DFT results

| compound | symmetry | functional | result |
|---|---|---|---|
| Ru<sub>2</sub>AlSn | P4/mmm | DFT-r2SCAN | quadrupole coupling size (Al) 1.20 MHz; highest NQR line (Al) 0.359 MHz; field gradient Vzz (Sn) -1.83 ×10²¹ V/m²; field gradient's asymmetry (Sn) 0.00 |
| CsErNb₆Br₁₈ | P-31c, trigonal | r2SCAN+rVV10 | quadrupole coupling size (Nb) 20.8 MHz; highest NQR line (Nb) 3.46 MHz |
| Cu<sub>2</sub>As<sub>2</sub>O<sub>7</sub> | C2/m | r2SCAN+U | quadrupole coupling size (As) 111 MHz; highest NQR line (As) 56.1 MHz |
| Zr<sub>2</sub>Ti<sub>3</sub>Bi<sub>2</sub> | C2/m | DFT-r2SCAN | quadrupole coupling size (Bi) 199 MHz; highest NQR line (Bi) 32.9 MHz |
| TaFeCoPt | Pmmm | DFT-r2SCAN | quadrupole coupling size (Ta) 267 MHz; highest NQR line (Ta) 53.4 MHz; field gradient Vzz (Fe) 3.62 ×10²¹ V/m²; field gradient's asymmetry (Fe) 0.28 |
| Ca<sub>2</sub>Zn<sub>2</sub>I | P6<sub>3</sub>/mmc | r2SCAN+rVV10 | quadrupole coupling size (Zn) 10.7 MHz; highest NQR line (Zn) 3.22 MHz; field gradient Vzz (I) 3.90 ×10²¹ V/m²; field gradient's asymmetry (I) 0.00; quadrupole coupling size (I) 64.8 MHz; highest NQR line (I) 19.4 MHz |
| BaLaPt<sub>2</sub>As<sub>2</sub> | P-3m1 | DFT-r2SCAN | quadrupole coupling size (La) 9.66 MHz; highest NQR line (La) 2.07 MHz; field gradient Vzz (As) -15.4 ×10²¹ V/m²; field gradient's asymmetry (As) 0.00; quadrupole coupling size (As) 116 MHz; highest NQR line (As) 57.9 MHz |
| Sr2Ca2Ag15 | R-3m | DFT-r2SCAN | quadrupole coupling size (Ca) 3.88 MHz; highest NQR line (Ca) 0.831 MHz |
| CsNaSr<sub>2</sub>Cl<sub>6</sub> | R3 | r2SCAN+rVV10 | quadrupole coupling size (Na) 0.137 MHz; highest NQR line (Na) 0.069 MHz |
| Y<sub>8</sub>Ge<sub>3</sub>BiTe<sub>4</sub> | R-3m | r2SCAN+rVV10 | quadrupole coupling size (Bi) 36.7 MHz; highest NQR line (Bi) 6.12 MHz |
| Sr2CuIn7 | P-4m2 | DFT-r2SCAN | quadrupole coupling size (Cu) 9.87 MHz; highest NQR line (Cu) 4.93 MHz |
| KBa<sub>2</sub>TcO<sub>6</sub> | P2<sub>1</sub>/c | DFT-r2SCAN | quadrupole coupling size (Ba) 37.8 MHz; highest NQR line (Ba) 18.9 MHz; field gradient Vzz (Tc) -0.83 ×10²¹ V/m²; field gradient's asymmetry (Tc) 0.23; quadrupole coupling size (Tc) 2.59 MHz; highest NQR line (Tc) 0.430 MHz |
| KNaMnH9 | Pnma | DFT-r2SCAN | quadrupole coupling size (Na) 0.511 MHz; highest NQR line (Na) 0.266 MHz; field gradient Vzz (Mn) -0.53 ×10²¹ V/m²; field gradient's asymmetry (Mn) 0.89; quadrupole coupling size (Mn) 4.24 MHz; highest NQR line (Mn) 1.14 MHz |
| EuHfS<sub>3</sub> | Pnma | DFT-r2SCAN | quadrupole coupling size (Hf) 473 MHz; highest NQR line (Hf) 97.4 MHz |
| Rb2Tl3InCl6 | C2/m | r2SCAN+rVV10 | quadrupole coupling size (In) 14.9 MHz; highest NQR line (In) 2.47 MHz |
| SrSbO<sub>2</sub>Cl | Cmcm | DFT-r2SCAN | quadrupole coupling size (Sb) 404 MHz; highest NQR line (Sb) 120 MHz; field gradient Vzz (O) 6.43 ×10²¹ V/m²; field gradient's asymmetry (O) 0.71; quadrupole coupling size (O) 3.98 MHz; highest NQR line (O) 1.10 MHz |